First-principles data

With PET-OMAD-S (machine-learned potential), we obtain for Hg$_{2}$SSe [Cm] a volume of the unit cell of 432.2 Å³, a number of atoms in the cell of 16 and a volume per atom of 27.02 Å³.
Calculations on MgBa$_{2}$Sb$_{2}$ [P$\bar{3}$m1] with r2SCAN-L yield a volume of the unit cell of 196.1 Å³ and a number of formula units Z of 1.
With DFT (PBEsol), we obtain for Ge2Pb9C [P3m1] a volume of the unit cell (Z = 1) of 406.2 Å³.
With rSCAN, we obtain for WMgF$_{6}$ [Fm$\bar{3}$m] a volume of the unit cell of 483.4 Å³ and a number of atoms in the cell of 32.